Crystal; Symmetry; Functional; Remark; Result
TlMn₂Cl₅; Cmcm; r2SCAN+U+rVV10; -; net moment 0.00 μB/formula unit
SrTiCl₆; P1; r²SCAN; -; net magnetic moment 0.00 μB per formula unit
In3SnSe4; Pm-3m; r²SCAN; -; net moment per formula unit 0.00 μB
Hg₂TaNbS₄; Pm; r2SCAN+rVV10; -; total magnetic moment per formula unit 0.00 μB
Ga7Ru(BF4)8; P1; r²SCAN; the magnetic order is undecided; total spin moment per formula unit 3.00 μB
SrLu₂O₄ (strontium lutetium oxide); P2/m; HSE; -; magnetic moment 0.00 μB per formula unit
Mg₂RuPtCu₄; I4/mmm; GGA-PBEsol; -; total magnetic moment 0.29 μB/formula unit
Ag2Co2SnS5; C2; r²SCAN; -; total spin moment per formula unit 0.00 μB
GdZnPO; R-3m; GGA-PBEsol; other calculations of this phase find no net moment; net moment m per formula unit 7.0 μB
Co₂F₅; Cm; r2SCAN+U; the magnetic order is undecided; net magnetic moment 1.00 μB per formula unit
Heusler MnRh₂Ge; Fm-3m; GGA-PBE; -; total spin moment 4.74 μB/formula unit
Na₃TeF; P6₃/mmc; r²SCAN; -; magnetic moment 0.00 μB per formula unit
FeCo₇; P4/mmm; GGA-PBEsol; doubtful; total spin moment 13.84 μB per formula unit
VWO₅(OH); P1; r²SCAN; -; magnetic moment per formula unit 0.00 μB
FeCo₂Ni₂; P4/mmm; r²SCAN; -; magnetic moment per formula unit 7.92 μB
CoNi3; R-3m; HSE; -; total magnetic moment 4.40 μB/formula unit